Within PBEsol, cadmium antimonide [Pbca, #61] is found to have a cell volume (Z = 8) of 454.7 Å³. Within PBEsol, Ag₄Lu [I4/m, #87] is found to have a unit cell volume (Z = 2) of 180.4 Å³.